PET-MAD-S 1.6 (machine-learned potential) predicts that Ba4 Po3 S1 (space group Pm-3m, No. 221) has a unit-cell volume of 343.2 Å³ and a number of formula units Z of 1.
r2SCAN+rVV10 predicts that Bi1 O4 Pt1 (space group P2, No. 3) has a unit cell volume (42 atoms) of 542.6 Å³.
DFT-PBE predicts that Mo5 Ta1 (space group Cmmm, No. 65) has a conventional cell volume of 193.9 Å³ and a number of atoms in the cell of 12.
DFT-r2SCAN predicts that Hf1 Rh5 (space group Cmmm, No. 65) has a unit cell volume (Z = 2) of 175.7 Å³.
PET-OMat-S (machine-learned potential) gives CoAl3 (space group P4/mmm) a cell volume of 56.90 Å³, a number of atoms in the cell of 4 and a volume per atom of 14.22 Å³.
HSE03 gives C1 Hf2 N3 Ti2 (space group P-3m1, No. 164) a unit cell volume of 85.80 Å³ and a number of formula units Z of 1.
DFT-HSE06 predicts that Au1 Cu4 Sn1 (space group F-43m, No. 216) has a volume of the unit cell of 348.4 Å³ and a number of formula units Z of 4.
PET-OMat-S (machine-learned potential) predicts that CaOsCoC2 (space group I-4m2) has a unit cell volume (10 atoms) of 133.3 Å³.
DFT-r2SCAN predicts that spinel zinc thiochromite (space group Fd-3m, No. 227) has a conventional cell volume of 1001 Å³, a number of formula units Z of 8 and a volume per atom of 17.88 Å³.
DFT-PBEsol gives Al1 La2 Si1 (space group Amm2, No. 38) a unit-cell volume of 419.5 Å³, a number of formula units Z of 4 and a volume per atom of 26.22 Å³.
r2SCAN, at 300 K with vibrations predicts that rhombohedral LaAlO3 (space group R-3c) has a cell volume (hexagonal axes) of 331.2 Å³ and a number of formula units Z of 6.
DFT-r2SCAN gives Hg2Zn3Te5 (space group R3m) a conventional cell volume (hexagonal axes) of 937.0 Å³, a number of atoms in the cell of 30 and a volume per atom of 31.23 Å³.